{"compound": "hexagonal Co7Ge4", "space_group": "No. 187", "method": "SevenNet-0 (machine-learned potential)", "unit cell volume [Å³]": 136.5, "number of formula units Z": 1}
{"compound": "orthorhombic AgPdRhTa", "space_group": "No. 47", "method": "optPBE-vdW", "unit cell volume (4 atoms) [Å³]": 64.28}
{"compound": "monoclinic CdMg5Hg2Te8", "space_group": "No. 6", "method": "r²SCAN", "unit cell volume [Å³]": 549.6, "number of formula units Z": 1}
{"compound": "orthorhombic Sb2Te3", "space_group": "No. 71", "method": "GGA-PBEsol", "unit cell volume (20 atoms) [Å³]": 611.9}